Simulation summary

## orthorhombic Sc₂S₃(001) deposited on tetragonal InGaSb₂(100) [zincblende (110)]
r²SCAN+rVV10 with HSE06 band edges results
VBO (film − the substrate): -1.57 eV
CBO (film − the substrate): 0.25 eV

## triclinic CaGe₂O₅(10-1) deposited on orthorhombic GeS(001)
r²SCAN+rVV10 with HSE06 band edges results
VBO (film − the substrate): -2.26 eV
CBO (film − the substrate): 0.72 eV